Simulation summary

Hf3O3N2 (Cm, #8) / r2SCAN / specific heat at constant volume at 298 K: 0.245 J/(g K)